Simulation summary

LuSc2N in R-3m, rhombohedral by PBEsol → lowest optical phonon at the zone centre (negative if imaginary) 46.06 cm⁻¹, resistivity from phonons at 300 K (in the basal plane) 120.9 μΩ cm, resistivity from phonons at 300 K (along c) 123.2 μΩ cm, electron-phonon coupling constant λ 0.898, electrons' mean free path at 300 K 1.839 nm
Mn3(AsO4)2 in P21/c, at 300 K by r²SCAN+U → frequency below which heat is carried (50%) 61 cm-1, frequency below which heat is carried (90%) 238 cm-1
antiperovskite Co4N, at 4 GPa by r²SCAN → volume 10.0 Å³ per atom
YScGa4 in Immm, orthorhombic by r²SCAN → states at the Fermi level 0.40 per eV per atom
Cs2Ti2O5 in C2/m, (110) surface by r²SCAN → surface energy 0.42 J/m²
SbPO4(001) in P21/m, monoclinic, terminated by Sb over 2 O, from the bulk band edges by HSE06 → surface electron affinity 1.42 eV
CsLiMnTe2 in I-4m2, tetragonal by r²SCAN (remark: not the ground state) → lowest optical phonon at the zone centre (negative if imaginary) 49.88 cm⁻¹
Ag2AuF6 in P21/c by r²SCAN → states at Fermi level with spin-orbit coupling 0.15 per eV per atom
MgSO4·H2O in C2/c, monoclinic, F substitutional on O (F_{O}), site 4e at 0 0.88 0.25 by HSE06 → transition level above valence band (+1/-1) 3.98 eV, transition level below conduction band (+1/-1) 3.69 eV
BaPtAl in P4/nmm, tetragonal by r²SCAN+rVV10 → width of hyperbolic range 0.07 eV, mean interband ε2 from 800 to 2500 nm 23
BaSr3Ir in Cmc21, orthorhombic by r²SCAN+rVV10 → volume 45.5 Å³ per atom
Rb2Cu3PdF12 in R-3m, rhombohedral by r²SCAN+U → largest spin moment within a sphere 0.80 μB
NaMn3O8 in C2/m, monoclinic by r²SCAN+U → computed whole band gap of the insulating spin 2.58 eV
Sr4ScMoO8 in P2/m, monoclinic by r²SCAN+U and HSE06 (remark: has imaginary modes) → electronic permittivity 4.10, refractive index 2.03, birefringence 0.031, reflectance below the gap 0.115, electronic polarisability 24.5 Å³ per formula unit, highest polar longitudinal frequency 781 cm-1
HfVSi in P4/nmm by r²SCAN → interband ε2 (0.5 eV) 43, interband ε2 (0.75 eV) 34, interband ε2 (1 eV) 31, interband ε2 (1.25 eV) 32, interband ε2 (1.5 eV) 30, interband ε2 (2 eV) 23
BaTiGeO5 in C2/c, monoclinic, mobile holes (h⁺) by r²SCAN + SOC → Seebeck coefficient at 900 K (doping 1e+18 per cm³) 874 μV/K, Seebeck coefficient at 900 K (doping 1e+19 per cm³) 675 μV/K, Seebeck coefficient at 900 K (doping 1e+20 per cm³) 477 μV/K, Seebeck coefficient at 900 K (doping 1e+21 per cm³) 279 μV/K
telluronevskite (Bi3TeSe2) in P-3m1 by r²SCAN+rVV10 → sunlight absorbed by an opaque piece 47 %, daylight through a 10 nm film 11 %, width of hyperbolic range 0.00 eV, mean interband ε2 from 800 to 2500 nm 12
Ca4PdAg2 in R-3m, rhombohedral by r²SCAN → permittivity at 633 nm (ε1) -8.8, permittivity at 633 nm (ε2) 7.9
periclase (MgO), F–N complex (F_{O}–N_{O}) by r²SCAN (remark: F_O–N_O(+4) may not be converged) → binding energy (positive if they attract) (F_O(+1) + N_O(+3) → F_O–N_O(+4)) -0.82 eV
Chevrel phase InMo6Se8 in R-3 by r²SCAN → field gradient Vzz (In) -7.46 ×10²¹ V/m², field gradient's asymmetry (In) 0.00, quadrupole coupling size (In) 139 MHz, highest NQR line (In) 23.2 MHz, field gradient Vzz (Mo) -2.38 ×10²¹ V/m², field gradient's asymmetry (Mo) 0.72
Ca2Cu6As5 in I4/mmm, tetragonal by r²SCAN → field gradient Vzz (Ca) -0.03 ×10²¹ V/m²
Se2S in C2, monoclinic, at 300 K by r²SCAN+rVV10 → median speed (heat carriers along the best direction) 1.8 km/s, median lifetime (heat carriers along the best direction) 5.0 ps
AgAl3As2Te2 in P-4m2, tetragonal by PET-MAD-S 1.6 (machine-learned potential) → lowest optical phonon at the zone centre (negative if imaginary) 34.45 cm⁻¹, mean lattice thermal conductivity at 300 K 3.463 W/(m K), lattice thermal conductivity across the c axis at 300 K 4.461 W/(m K), lattice thermal conductivity along the c axis at 300 K 1.468 W/(m K), mean lattice thermal conductivity at 300 K with a single isotope of each element 3.491 W/(m K)
Zr3Ru2Ga4 in C2/m by r²SCAN → absorption of a small sphere in water (400 to 700 nm) 14 μm²/μm³, absorption of a small sphere in water (700 to 1350 nm) 4.8 μm²/μm³